Simulation summary

* AlMn<sub>3</sub>Cr<sub>2</sub> (P4/mmm), external pressure of 5 GPa: PET-OMat-S (machine-learned potential) lowest zone-centre optic mode frequency (negative when imaginary) 141.1 cm⁻¹
* ordered AgI<sub>0.25</sub>Br<sub>0.25</sub>Cl<sub>0.5</sub> (I-4): r²SCAN+rVV10 shifted to the HSE06 gap refractive index perpendicular to the c axis at 589 nm 2.07, RI at 589 nm (along c) 2.10
* AlTbSr<sub>2</sub>Se<sub>5</sub> (Cmc2<sub>1</sub>), Zr<sub>Tb</sub>, at the allowed chemical potentials that minimize its formation energy: r²SCAN+rVV10 with HSE06 band edges (remark: further charges may be stable) formation energy at the VBM for charge state +1 -1.58 eV, formation energy at the VBM for charge state 0 0.18 eV, formation energy at the VBM for charge state -1 3.00 eV
* Pm-3m VTc(110) on R-3m RbSmS2(10-14): r²SCAN+rVV10 with HSE06 band edges (remark: this method failed a lab check: a barrier's change between two metals on one substrate; 4f levels left out) Φ<sub>Bn</sub> 0.57 eV, Φ<sub>Bp</sub> 2.52 eV
* Na2LiAsSe4 (I-4): DFT (PBEsol) directional harmonic mean hole mass ⟨1/m<sub>h</sub>*⟩⁻¹ 0.896 m₀
* HfMgY<sub>2</sub>N (P4/mmm): r2SCAN meta-GGA unscreened Drude ħω_p 3.43 eV, lowest principal unscreened plasma frequency 3.36 eV, energy of the lowest-lying plasmon 12.08 eV, solar absorptance at zero transmittance 52 %, light transmittance τ<sub>v</sub> of a 10 nm layer 30 %, width of the hyperbolic region 0.00 eV
* ZnS, Pt migration by the interstitial mechanism, zinc-blende, charge 0: CCSD(T) embedded in RPA+ (remark: this method missed its lab check) 3D migration barrier 1.03 eV
* NaCl(110) (rock salt structure)/Sn(100) interface: r²SCAN+rVV10 (remark: this method failed a lab check: a work of adhesion's change between two substrates) work of separation (WoS) 0.31 J/m², work of adhesion W<sub>ad</sub> (at most 2γ_metal) 0.31 J/m², θ<sub>c</sub> 118 deg